Simulation summary

crystal & symmetry & system & functional & remark & M$_{tot}$ per cell [μB] & largest atomic spin magnetic moment [μB] \\
\hline
tetragonal PbTiO$_3$ & - & Ta-on-Pb substitution, 1 out of 8 & r2SCAN+rVV10 & doubtful: the cell isn't fully relaxed & 1 & 0.108 \\
Rb$_2$KOCl & Cmcm & neutral vacancy on the Rb sublattice, 30-atom supercell & SOGGA & - & 1 & 0.209 \\
Ga3Al4P6As & Cm & neutral Ga vacancy (site 1 of 3), 28-atom cell & PBEsol+D3 & doubtful: the moment doesn't fit the electron count, so bands are partly filled on this k-mesh & 1.268 & 0.397 \\
Na$_2$LaYSe$_4$ & P2/m & neutral interstitial La, 32-atom supercell & DFT (PBEsol) & doubtful: the moment doesn't fit the electron count, so bands are partly filled on this k-mesh & 0.562 & 0.060 \\